DFT results

[HSE06] h-boron nitride in P63/mmc, (Mg(B) + Mg(B)) complex (remark: the host may rearrange around Mg_B–Mg_B(+1); Mg_B–Mg_B can rearrange into a lower defect): binding energy (positive if they attract) (Mg_B(0) + Mg_B(+1) → Mg_B–Mg_B(+1)) = 2.91 eV
[PBE0] periclase (magnesia), (N(O) + N(O)) complex: binding energy (positive if they attract) (N_O(+1) + N_O(+2) → N_O–N_O(+3)) = 4.03 eV, binding energy (positive if they attract) (N_O(+1) + N_O(+1) → N_O–N_O(+2)) = 2.80 eV, binding energy (positive if they attract) (N_O(-1) + N_O(0) → N_O–N_O(-1)) = 0.45 eV, binding energy (positive if they attract) (N_O(-1) + N_O(-1) → N_O–N_O(-2)) = -0.52 eV
[r²SCAN] hexagonal La2O3 in P-3m1, Al on La's site next to Sr on La's site: binding energy (positive if they attract) (Al_La(+1) + Sr_La(-1) → Al_La–Sr_La(0)) = 0.31 eV, binding energy (positive if they attract) (Al_La(0) + Sr_La(-1) → Al_La–Sr_La(-1)) = 0.16 eV
[HSE06] 3C-silicon carbide in F-43m, (V(C) + V(Si)) complex (remark: v_Si(+1) can rearrange into a lower defect; v_Si can rearrange into a lower defect): binding energy (positive if they attract) (Fermi level at the valence band's top) = 1.78 eV
[r²SCAN] zircon-type hafnium orthosilicate, (N(O) + P(Si)) complex (remark: N_O–P_Si(+5) may not be converged): binding energy (positive if they attract) (N_O(+4) + P_Si(+1) → N_O–P_Si(+5)) = -0.62 eV
[PBE0] wurtzite aluminum nitride in P63mc, (V(N) + H(i)) complex (remark: the atom fills the vacancy): binding energy (positive if they attract) (v_N(+1) + H_i(+1) → v_N–H_i(+2)) = 1.35 eV
[HSE06] zinc-blende InP in F-43m, Sn on In's site next to a vacancy of P: binding energy (positive if they attract) (Fermi level at the valence band's top) = -0.37 eV, binding energy (positive if they attract) (Fermi level at mid-gap) = 0.20 eV, binding energy (positive if they attract) (Fermi level at the conduction band's bottom) = 0.76 eV, binding energy (positive if they attract) (between neutral defects) = 1.16 eV
[r²SCAN] zinc-blende GaAs in F-43m, Se on As's site next to a vacancy of Ga (remark: v_Ga can rearrange into a lower defect): binding energy (positive if they attract) (Se_As(+1) + v_Ga(-1) → Se_As–v_Ga(0)) = 0.91 eV, binding energy (positive if they attract) (Se_As(+1) + v_Ga(-2) → Se_As–v_Ga(-1)) = 1.16 eV, binding energy (positive if they attract) (Se_As(+1) + v_Ga(-3) → Se_As–v_Ga(-2)) = 1.36 eV
[PBE0] bixbyite indium(III) oxide in Ia-3, (Ti(In) + V(O)) complex: binding energy (positive if they attract) (Ti_In(+1) + v_O(+2) → Ti_In–v_O(+3)) = -0.30 eV
[HSE06] IGZO (InGaZnO4) in P2/m, (Li(Zn) + Li(Zn)) complex, compositionally ordered alloy (remark: the host may rearrange around Li_Zn–Li_Zn(0)): binding energy (positive if they attract) (between neutral defects) = 0.32 eV
[HSE06] β-silicon nitride, (C(Si) + C(Si)) complex (remark: C_Si–C_Si(-4) may not be converged; C_Si(-4) can rearrange into a lower defect; some electrons of C_Si(-4) may be the host's own; C_Si(-4) may not be converged): binding energy (positive if they attract) (Fermi level at the conduction band's bottom) = -0.11 eV
[HSE06] disilicon dinitride oxide (Si2N2O) in Cmc21, (F(O) + V(Si)) complex (remark: the host may rearrange around v_Si(-2); v_Si can rearrange into a lower defect): binding energy (positive if they attract) (F_O(+1) + v_Si(-2) → F_O–v_Si(-1)) = 3.75 eV
[HSE06] hafnia (HfO2) in Pca21, (Al(Hf) + Ti(Hf)) complex: binding energy (positive if they attract) (Al_Hf(0) + Ti_Hf(0) → Al_Hf–Ti_Hf(0)) = 0.22 eV, binding energy (positive if they attract) (Al_Hf(-1) + Ti_Hf(0) → Al_Hf–Ti_Hf(-1)) = 0.21 eV, binding energy (positive if they attract) (Al_Hf(-1) + Ti_Hf(-1) → Al_Hf–Ti_Hf(-2)) = -0.09 eV, binding energy (positive if they attract) (Al_Hf(-1) + Ti_Hf(-2) → Al_Hf–Ti_Hf(-3)) = -0.18 eV
[HSE06] 2H-molybdenum disulphide, (Se(S) + W(Mo)) complex: binding energy (positive if they attract) (Fermi level at the valence band's top) = -0.03 eV, binding energy (positive if they attract) (Fermi level at mid-gap) = -0.03 eV, binding energy (positive if they attract) (Fermi level at the conduction band's bottom) = -0.03 eV, binding energy (positive if they attract) (between neutral defects) = -0.03 eV
[r²SCAN] α-quartz SiO2 in P3221, Mg on Si's site next to Mg on Si's site (remark: Mg_Si–Mg_Si can rearrange into a lower defect; the host may rearrange around Mg_Si(0)): binding energy (positive if they attract) (Mg_Si(0) + Mg_Si(0) → Mg_Si–Mg_Si(0)) = 3.36 eV, binding energy (positive if they attract) (Mg_Si(-1) + Mg_Si(0) → Mg_Si–Mg_Si(-1)) = 2.50 eV
[HSE06] baddeleyite (zirconium dioxide), (Ca(Zr) + Y(Zr)) complex: binding energy (positive if they attract) (Ca_Zr(-2) + Y_Zr(-1) → Ca_Zr–Y_Zr(-3)) = -0.31 eV
[HSE06] diamond-cubic germanium, (F(i) + O(i)) complex: binding energy (positive if they attract) (F_i(+1) + O_i(0) → F_i–O_i(+1)) = 0.56 eV, binding energy (positive if they attract) (F_i(-1) + O_i(0) → F_i–O_i(-1)) = 0.43 eV
[HSE06] fluorite calcium fluoride, (V(F) + V(F)) complex: binding energy (positive if they attract) (v_F(+1) + v_F(+1) → v_F–v_F(+2)) = -0.88 eV, binding energy (positive if they attract) (v_F(0) + v_F(+1) → v_F–v_F(+1)) = 0.25 eV, binding energy (positive if they attract) (v_F(0) + v_F(0) → v_F–v_F(0)) = 0.42 eV, binding energy (positive if they attract) (v_F(-1) + v_F(0) → v_F–v_F(-1)) = 0.44 eV
[PBE0] cubic yttria in Ia-3, (Ca(Y) + Hf(Y)) complex: binding energy (positive if they attract) (Ca_Y(0) + Hf_Y(+1) → Ca_Y–Hf_Y(+1)) = 0.17 eV, binding energy (positive if they attract) (Ca_Y(-1) + Hf_Y(+1) → Ca_Y–Hf_Y(0)) = 0.37 eV, binding energy (positive if they attract) (Ca_Y(-1) + Hf_Y(0) → Ca_Y–Hf_Y(-1)) = 0.15 eV
[HSE06] ordered Hf0.5Zr0.5O2 in Pc, (Al(Zr) + Si(Hf)) complex, compositionally ordered alloy (remark: some electrons of Al_Zr–Si_Hf(-2) may be the host's own): binding energy (positive if they attract) (Al_Zr(-1) + Si_Hf(-1) → Al_Zr–Si_Hf(-2)) = 0.24 eV
[HSE06] cubic cadmium telluride, (In(Cd) + P(Te)) complex (remark: the host may rearrange around P_Te(+1)): binding energy (positive if they attract) (Fermi level at the valence band's top) = 0.31 eV
[HSE06] alpha-Al2O3 in R-3c, N on O's site next to Zr on Al's site (remark: N_O–Zr_Al(+4) may not be converged; the host may rearrange around N_O–Zr_Al(+4); N_O(+4) may not be converged): binding energy (positive if they attract) (Fermi level at the valence band's top) = -0.59 eV
[HSE06] zinc blende gallium(III) phosphide in F-43m, (Te(P) + H(i)) complex: binding energy (positive if they attract) (Fermi level at mid-gap) = 0.55 eV, binding energy (positive if they attract) (Fermi level at the conduction band's bottom) = 0.90 eV, binding energy (positive if they attract) (between neutral defects) = 2.18 eV
[HSE06] diamond cubic silicon in Fd-3m, (B(Si) + P(Si)) complex: binding energy (positive if they attract) (B_Si(-1) + P_Si(+1) → B_Si–P_Si(0)) = 0.31 eV
[HSE06] β-Ga2O3 in C2/m, N on O's site next to Zr on Ga's site: binding energy (positive if they attract) (N_O(+1) + Zr_Ga(+1) → N_O–Zr_Ga(+2)) = -0.61 eV, binding energy (positive if they attract) (N_O(0) + Zr_Ga(+1) → N_O–Zr_Ga(+1)) = -0.38 eV, binding energy (positive if they attract) (N_O(-1) + Zr_Ga(+1) → N_O–Zr_Ga(0)) = 0.40 eV
[HSE06] diamond (carbon), (Mg(C) + Sn(C)) complex: binding energy (positive if they attract) (Fermi level at the valence band's top) = 4.88 eV, binding energy (positive if they attract) (Fermi level at mid-gap) = 4.80 eV, binding energy (positive if they attract) (Fermi level at the conduction band's bottom) = 0.43 eV, binding energy (positive if they attract) (between neutral defects) = 5.36 eV
[HSE06] wurtzite zinc(II) oxide in P63mc, (Li(Zn) + S(O)) complex (remark: a level of Li_Zn(0) may be missing; Li_Zn probably holds its hole too weakly here): binding energy (positive if they attract) (between neutral defects) = 0.64 eV